DFT results

Formula & Space group & Functional & Result \\
\hline
SrCaInSn & F-43m & r²SCAN & 5p orbital population per Sn atom (occupied states) 3.5; occupied Sn 5p band centre relative to E$_F$ -1.82 eV \\
La3EuO4Cl4 & Pmm2 & r²SCAN & 4f orbital population per Eu atom (occupied states) 6.2; occupied Eu 4f band centre relative to the VBM -1.03 eV; 2p orbital population per O atom (occupied states) 4.7; occupied O 2p band centre relative to the VBM -1.44 eV; 3p orbital population per Cl atom (occupied states) 5.4; occupied Cl 3p band centre relative to the VBM -2.13 eV \\
FrRbTe5 & Cm & r2SCAN+rVV10 & 4p orbital population per Rb atom (occupied states) 6.0; occupied Rb 4p band centre relative to the VBM -11.58 eV; 5s orbital population per Te atom (occupied states) 1.9; occupied Te 5s band centre relative to the VBM -10.96 eV; 5p orbital population per Te atom (occupied states) 4.3; occupied Te 5p band centre relative to the VBM -2.45 eV \\
Zr4InSi & P4/mcc & r²SCAN & 3p orbital population per Si atom (occupied states) 3.0; occupied Si 3p band centre relative to E$_F$ -2.78 eV \\
lanthanum oxysulfide & P6$_3$/mmc & r²SCAN & 5d orbital population per La atom (occupied states) 1.3; occupied La 5d band centre relative to the VBM -2.32 eV; 4f orbital population per La atom (occupied states) 0.2; occupied La 4f band centre relative to the VBM -1.51 eV; 2p orbital population per O atom (occupied states) 4.7; occupied O 2p band centre relative to the VBM -2.16 eV \\
Au$_2$La$_2$Si$_3$ & Cmcm & r²SCAN & 3p orbital population per Si atom (occupied states) 2.9; occupied Si 3p band centre relative to E$_F$ -3.42 eV \\
W$_2$CuYBa$_4$O$_{12}$ & P4/mmm & r²SCAN & 5p orbital population per Ba atom (occupied states) 5.9; occupied Ba 5p band centre relative to the VBM -13.40 eV; 4d orbital population per Y atom (occupied states) 1.2; occupied Y 4d band centre relative to the VBM -5.38 eV; 3d orbital population per Cu atom (occupied states) 9.8; occupied Cu 3d band centre relative to the VBM -0.78 eV \\
Zr$_3$Rb$_4$Te$_{16}$ & C2/c & r2SCAN+rVV10 & 4p orbital population per Rb atom (occupied states) 6.0; occupied Rb 4p band centre relative to the VBM -11.33 eV; 4d orbital population per Zr atom (occupied states) 3.0; occupied Zr 4d band centre relative to the VBM -2.23 eV; 5s orbital population per Te atom (occupied states) 1.9; occupied Te 5s band centre relative to the VBM -10.70 eV \\